With r²SCAN+rVV10, we obtain for trigonal Br1 Fe2 Th1 (#164) (remark: the magnetic order is undecided) a total magnetic moment per formula unit of 4.11 μB.